VMnAl2 (space group No. 216) by DFT (r2SCAN) → L* 75, color coordinate a* 4, CIE 1976 b* coordinate 6, C* 7
CuNiFe4O8 (space group No. 12) by r2SCAN+U and HSE06 → ε_inf 5.43, lattice contribution to the permittivity ε_latt 8.63, refractive index 2.33, birefringence Δn 0.087, sub-bandgap reflectance 0.159, electronic polarizability αe 20.9 Å³ per formula unit
h-boron nitride (space group No. 194), B self-interstitial by r2SCAN+rVV10 with HSE06 band edges (remark: The perfect crystal gains by a distortion that a defect or a carrier set off in another calculation, so it is probably unstable at 0 K, and these numbers are for the undistorted form) → N_unpaired (q = +3) 0.00, N_unpaired (q = +2) 1, N_unpaired (q = +1) 0.00, N_unpaired (q = 0) 1, N_unpaired (q = -1) 0.00
Ba(VO)2(PO4)2 (space group No. 14) by hybrid DFT (HSE06) → magnitude of the largest V magnetic moment within atomic spheres 0.72 μ_B
ruthenium(VIII) oxide (RuO4) (space group No. 15), [100] axis strained uniaxially by -1.5% by rev-vdW-DF2 → calculated band-gap energy 2.31 eV
TaMo2Te6 (space group No. 12) by r2SCAN+rVV10 → magnetic moment per atom 0.00 μ_B/atom
1T-manganese diselenide, under biaxial strain of +0.75% in the (0001) plane by PBEsol+DMFT → largest lasting magnetic moment of any d shell in the paramagnetic regime 3.136 μ_B, maximum instantaneous local moment of a d shell 3.376 μ_B
chekhovichite (Bi2Te2O5(TeO3)2) by DFT (r2SCAN) → bulk modulus K 41 GPa